Simulation summary

When MgTe2O5 [Pbcn] is calculated with r2SCAN shifted to the HSE06 gap, the refractive index n (λ → ∞) is 2.05, the electronic contribution to the dielectric constant is 4.21, the refractive index at a wavelength of 589 nm is 2.12, the birefringence in the long-wavelength limit is 0.073, the birefringence at 589 nm is 0.092 and the Vd is 20.
We ran r2SCAN on monoclinic BaMgGa2 [P2_1/m] and found that its ρ × λ (worst axis) is 116 ×10⁻¹⁶ Ω m².
When hexagonal TiCuGe [P-62m] is calculated with LDA, the calculated energy band gap is 0.00 eV.
We ran r2SCAN on monoclinic Nb3InSn [P2_1/m] and found that its average volume of niobium atoms by Bader partitioning is 17.8 Å3, its average volume of indium atoms by Bader partitioning is 20.8 Å3 and its average volume of tin atoms by Bader partitioning is 22.6 Å3.
We ran HSE06 on Al on Zr's site next to La on Zr's site in monoclinic ZrO2 [P21/c] and found that its binding energy ((Al_Zr–La_Zr)′′ from Al_Zr′ + La_Zr′, energy released on pairing) is 0.39 eV.
When a WSeTe/PbI2 van der Waals heterostructure is calculated with HSE06 with r2SCAN's spin-orbit shift, the calculated bandgap of PbI2 is 2.54 eV and the calculated bandgap of WSeTe is 1.49 eV.
When monoclinic Y2Sc2BCl5 [C2/m] is calculated with r2SCAN, the reflectivity for light of wavelength 450 nm is 22 %, the reflectivity for light of wavelength 550 nm is 27 %, the reflectivity for light of wavelength 633 nm is 32 % and the reflectivity for light of wavelength 650 nm is 32 %.
We ran r2SCAN+rVV10 shifted to the HSE06 gap on Li2CeSnCl8 [P-1] and found that its photon energy at which the direct absorption coefficient reaches 10 μm⁻¹ is 1.65 eV and its ideal solar cell efficiency η (thickness L = 0.5 μm, direct absorption) is 17.1 %.
When PtO [P42/mmc] is calculated with r2SCAN, the heat of formation is -0.40 eV/atom. Experiment gives it a formation enthalpy of -71.18 kJ/mol (298 K).
We ran HSE06 on iron sitting on aluminum or indium sites where the In0.5Al0.5As layer meets the underlying InP(001) (1.43 × 10¹⁴ atoms per square centimeter) and found that its energy of segregation to the interface from within InP is -0.03 eV, its energy of segregation to the interface from within In0.5Al0.5As is -0.11 eV, its E(dopant in In0.5Al0.5As) − E(dopant in InP) is 0.08 eV and its change in the band discontinuities ΔEv and ΔEc (In0.5Al0.5As minus InP) is -0.01 eV.
We ran r2SCAN and r2SCAN+rVV10 on monoclinic Ba2GeTe2Se2 [P2_1/m] and found that its static relative permittivity is 12.4.
When orthorhombic ordered In0.75Al0.25P0.25As0.75 [Pmm2] (at 2 gigapascals) is calculated with PBEsol, the volume per atom is 25.2 Å³ per atom.
We ran r2SCAN on ZrSnS2 [P63/mmc] and found that its net magnetization is 0.085 T and its DOS spin polarization at EF is 53 %.
When tetragonal TiVO4 [P-42_1m] is calculated with r2SCAN+U, the calculated energy band gap is 1.03 eV.
We ran DD-RSH-CAM on a S_P center in orthorhombic LaSi2P6 [Cmc2_1] (site multiplicity 8, Wyckoff letter b, coordinates 0.21, 0.12, 0.04) (remark: further charges may be stable) and found that its (+1/−1) charge transition level above the VBM is 1.28 eV and its (+1/−1) charge transition level below the CBM is 0.15 eV.
When triclinic AgInCl3Br [P1] is calculated with mTASK, the electron effective mass is 0.93 m_e.
We ran r2SCAN on Zn3GaAl12 [P4/mmm] and found that its second-order elastic constant C11 is 133 GPa, its second-order elastic constant C12 is 67.9 GPa, its second-order elastic constant C13 is 64.7 GPa, its second-order elastic constant C33 is 131 GPa, its second-order elastic constant C44 is 35.1 GPa and its second-order elastic constant C66 is 36.2 GPa.
When rhombohedral ordered Sn0.5Ge0.5Sb [R-3m] is calculated with r2SCAN+rVV10, the shortest Ge–Sb bond length is 2.90 Å and the shortest Sn–Sb bond length is 3.03 Å.
We ran r2SCAN+rVV10 on orthorhombic LaSnBi [Cmcm] and found that its real part ε1 of the complex permittivity for 633 nm light is 0.99 and its absorptive part ε2 of the complex permittivity for 633 nm light is 13.
When triclinic C11H15N3O7 [P-1] is calculated with r2SCAN+rVV10, the heat of formation is -0.32 eV/atom.
We ran r2SCAN+rVV10 on tetragonal CaIn2Te4 [I422] and found that its energy above the hull (EAH) is 65 meV/atom, its E_coh is 3.29 eV/atom, its ρ_calc is 5.49 g/cc and its formation energy with SOC is -0.780 eV/atom.
We ran HSE12s on monoclinic ordered Ta0.5Nb0.5Pt [C2/m] and found that its volume per atom is 16.0 Å³ per atom.
When tetragonal HoSe2 [P4/nmm] is calculated with r2SCAN, the B0 is 85 GPa.
We ran HSE06 + spin-orbit coupling on AlP/In0.25Ga0.75P on GaP(001) and found that its electron barrier from AlP into In0.25Ga0.75P is 0.516 eV, its hole barrier from AlP into In0.25Ga0.75P is -0.698 eV, its calculated bandgap of AlP is 2.204 eV and its calculated bandgap of In0.25Ga0.75P is 2.022 eV.
We ran HSE06 + spin-orbit coupling on electrons as charge carriers in monoclinic Sr2Zn3(PO4)2(TeO3)2 [P2_1/c] and found that its largest ratio of power factor to scattering time at 300 K is 4.7 ×10¹⁰ W/(m K² s), its largest ratio of power factor to scattering time at 600 K is 11 ×10¹⁰ W/(m K² s) and its largest ratio of power factor to scattering time at 900 K is 14 ×10¹⁰ W/(m K² s).
When monoclinic Sr2Pd2As [C2/m] is calculated with r2SCAN+rVV10, the ε″ (interband, 0.5 eV) is 51, the ε″ (interband, 0.75 eV) is 25, the ε″ (interband, 1 eV) is 19, the ε″ (interband, 1.25 eV) is 15, the ε″ (interband, 1.5 eV) is 10 and the ε″ (interband, 2 eV) is 11.
When AgMg2GaTe4 [I-42m] is calculated with derived from DFT (r2SCAN), the band gap of the r2SCAN starting point for G0W0 is 1.78 eV.
We ran r2SCAN+rVV10 with HSE06 band edges on an I_Te center in alpha-GaGeTe and found that its (+1/−1) charge transition level above the VBM is 0.73 eV and its (+1/−1) charge transition level below the CBM is 0.16 eV.
We ran r2SCAN+rVV10 on silicon aluminum oxide glass (Al/(Si+Al) = 0.42) (remark: a learned potential made the glass) and found that its ion-clamped dielectric constant is 2.30 and its ε(0) is 4.94.
We ran r2SCAN on monoclinic Sc3Pd2Ge4 [C2/m] and found that its second-order elastic constant C44 is 48.0 GPa, its second-order elastic constant C55 is 50.1 GPa, its second-order elastic constant C66 is 74.6 GPa, its second-order elastic constant C15 is -7.3 GPa, its second-order elastic constant C25 is -0.8 GPa and its second-order elastic constant C35 is -27.6 GPa.
We ran r2SCAN on rhombohedral LaMgPt4Ga2 [R-3m] and found that its per-atom electron population of the occupied Ga(4s) states is 1.2, its Ga 4s-band center vs. EF (occupied states) is -7.31 eV, its per-atom electron population of the occupied Ga(4p) states is 2.4 and its Ga 4p-band center vs. EF (occupied states) is -3.93 eV.
We ran r2SCAN on β-Si3N4 [P6_3/m] and found that its hole effective mass (harmonic mean over directions) is 0.997 m_e.